Computed values

DFT (r2SCAN) run on Pr3UO6Cl3 (P63/m) finished: elastic modulus c11 = 143 GPa, elastic modulus c12 = 63.7 GPa, elastic modulus c13 = 52.2 GPa, elastic modulus c33 = 204 GPa, elastic modulus c44 = 43.9 GPa
DFT (r2SCAN) run on monoclinic Sr3Ag4Zn2 (C2/m) finished: elastic modulus c46 = 0.5 GPa
r2SCAN+U run on trigonal SrMoAsO6 (P312) finished: elastic modulus c11 = 255 GPa, elastic modulus c12 = 138 GPa, elastic modulus c13 = 51.6 GPa, elastic modulus c33 = 113 GPa, elastic modulus c44 = 37.2 GPa, elastic modulus c15 = 19.6 GPa
r2SCAN+U run on perovskite SmMnO3 finished: elastic modulus c44 = 90.4 GPa, elastic modulus c55 = 80.2 GPa, elastic modulus c66 = 97.0 GPa